## Ni2MgO3 (P-3m1)
PET-OMat-S (machine-learned potential) results
cell volume (Z = 1): 56.82 Å³
volume per atom: 9.470 Å³